Crystal	Symmetry	Method	Remark	Result
Hg₃SeTe₂	No. 8	Stillinger-Weber (force field)	-	unit-cell volume 381.0 Å³; number of atoms in the cell 12
RuTi2C2N	P-3m1	r2SCAN meta-GGA	-	unit cell volume 59.03 Å³; number of atoms in the cell 6
Al₂C₂La₃Mn₃	No. 115	MACE-MPA-0 (machine-learned potential)	doubtful: it relaxed to a cell whose proportions differ from the given one's by over 8%	volume of the conventional unit cell 193.7 Å³; number of formula units Z 1
AsGaP₄Sb₄	No. 44	r2SCAN meta-GGA	-	cell volume V (Z = 2) 532.3 Å³
AgLuSSe	No. 109	r2SCAN meta-GGA	-	unit cell volume 357.0 Å³; number of atoms in the cell 16
NiO₆Si₂Zn	No. 15	r2SCAN+U	-	volume of the conventional unit cell 430.8 Å³; number of atoms in the cell 40
HfN₄Ta₃	No. 166	GGA-PBEsol	-	unit cell volume (hexagonal axes) 256.3 Å³; number of atoms in the cell 24; volume per atom 10.68 Å³
FeCoSn4	I422	GGA-PBEsol	-	conventional cell volume (Z = 2) 215.0 Å³
InLiS₂	No. 156	DFT-LDA	-	volume of the conventional unit cell (4 atoms) 86.25 Å³
Al₃As₂KS₂	No. 119	r2SCAN+rVV10	-	cell volume 366.1 Å³; number of atoms in the cell 16
Cu₂MgSi₂Y	No. 164	r2SCAN meta-GGA	-	unit cell volume (6 atoms) 98.55 Å³; volume per atom 16.42 Å³
LaMg₃	No. 225	PBE+D3	-	unit cell volume 410.4 Å³; number of formula units Z 4
HfNi₄P₂	No. 136	GGA-PBE	-	volume of the unit cell (Z = 2) 170.1 Å³
AlPt₂Sr₂	No. 15	r2SCAN meta-GGA	-	cell volume V 474.4 Å³; number of formula units Z 4; volume per atom 23.72 Å³
As₂Ga₃P	No. 44	DFT-LDA	-	unit cell volume 254.7 Å³; number of atoms in the cell 12
MoN₂Ta	No. 44	MACE-MPA-0 (machine-learned potential)	-	volume of the conventional unit cell 168.6 Å³; number of atoms in the cell 16; volume per atom 10.54 Å³
Hf₂InNb	No. 123	r2SCAN meta-GGA	-	unit-cell volume (4 atoms) 83.56 Å³; volume per atom 20.89 Å³
ordered Cd₀.₄Zn₀.₆S	No. 44	PET-OMAD-S (machine-learned potential)	-	unit-cell volume 425.2 Å³; number of atoms in the cell 20
C₁₆H₁₆N₂O₄	No. 2	rVV10	-	unit cell volume (Z = 1) 343.4 Å³
O₇Si₂V₂	No. 12	r2SCAN meta-GGA	-	cell volume (22 atoms) 236.9 Å³; volume per atom 10.77 Å³
Ta3NbW2	P4/mmm	HISS	-	unit cell volume 102.8 Å³; number of formula units Z 1; volume per atom 17.14 Å³
La2TeSeF2	Amm2	r2SCAN+rVV10	-	cell volume V 270.6 Å³; number of formula units Z 2
Li₃NbS₄	No. 215	r2SCAN meta-GGA	-	unit cell volume 223.4 Å³; number of atoms in the cell 8
tetragonal O₃PbTi	No. 99	GGA-PBE	doubtful: it relaxed to a cell whose proportions differ from the given one's by over 8%	unit cell volume (5 atoms) 70.28 Å³